Simulation summary

ZnZr6N3 (P2_1/m) | DFT-r2SCAN | unit cell volume: 319.6 Å³ | number of formula units Z: 2 | volume per atom: 15.98 Å³
HoOCl (Pmmn) | r²SCAN+rVV10 | unit cell volume: 127.0 Å³ | number of formula units Z: 2
AsS2 (Pa-3) | rev-vdW-DF2 | unit cell volume: 234.4 Å³ | number of atoms in the cell: 12
GaInAsSb (P3m1) | PET-OMat-S+D3(BJ) (machine-learned potential) | unit cell volume: 114.8 Å³ | number of formula units Z: 1
Sc4BiTeS2 (Pmmm) | DFT-r2SCAN | unit cell volume: 179.8 Å³ | number of formula units Z: 1 | volume per atom: 22.47 Å³
Hf3ZrN (Cm) | DFT-r2SCAN | unit cell volume: 376.4 Å³ | number of atoms in the cell: 20 | volume per atom: 18.82 Å³
Bi2FeAlO6 (R-3) | SevenNet-l3i5 (machine-learned potential) | unit cell volume (hexagonal axes): 356.8 Å³ | number of formula units Z: 3
Y2SiGe3 (C2221) | PET-OMAD-S (machine-learned potential) | unit cell volume: 492.7 Å³ | number of formula units Z: 4
Sc6CuTe2 (P-62m) | rMS-RPBEl | unit cell volume (9 atoms): 201.2 Å³
Ga16MoTe7Se32 (I4/m) | HSEsol | unit cell volume: 2873 Å³ | number of formula units Z: 2
Pd4Si (Cmmm) | HSE03 | unit cell volume: 151.5 Å³ | number of atoms in the cell: 10 | volume per atom: 15.15 Å³
vacancy-ordered double perovskite Cs2PtI6 | DFT-PBEsol | unit cell volume (Z = 4): 1438 Å³ | volume per atom: 39.94 Å³